Calculated properties

r2SCAN run on NaNbF6 (space group R-3) finished: volume of the unit cell (hexagonal axes) = 416.6 Å³, number of atoms in the cell = 24, volume per atom = 17.36 Å³
SevenNet-0 (machine-learned potential) run on VHf3N (space group Pm-3m) finished: unit cell volume = 89.58 Å³, number of formula units Z = 1, volume per atom = 17.92 Å³
r2SCAN+rVV10 run on Hg2BaRb2S4 (space group C2/m) finished: unit cell volume = 535.0 Å³, number of formula units Z = 2
r2SCAN run on monoclinic VInO4 (space group C2/m) finished: cell volume V = 663.1 Å³, number of atoms in the cell = 48
HSE06 run on Mo2K2O7 (space group P-1) finished: unit cell volume (22 atoms) = 363.7 Å³
r2SCAN run on Ti2ScB2N2 (space group R-3m) finished: unit cell volume (hexagonal axes, Z = 3) = 200.6 Å³
revPBE run on BiO4I (space group Pca21) finished: unit cell volume = 402.2 Å³, number of formula units Z = 4, volume per atom = 16.76 Å³
HSE06 run on Ag5Mg4Sr (space group P4/mmm) finished: unit cell volume (10 atoms) = 207.2 Å³
HSE06 run on NbZrCSi (space group P-3m1) finished: cell volume V = 118.4 Å³, number of atoms in the cell = 8
PET-OMat-S (machine-learned potential) run on AlCdZr4C2 (space group P-6m2) finished: unit cell volume (8 atoms) = 143.6 Å³
r2SCAN run on PdTh2 (space group I4/mcm) finished: volume of the unit cell = 319.4 Å³, number of formula units Z = 4, volume per atom = 26.62 Å³
PBEsol run on CaMgC2N4 (space group R-3m) finished: unit cell volume (hexagonal axes) = 300.8 Å³, number of atoms in the cell = 24, volume per atom = 12.53 Å³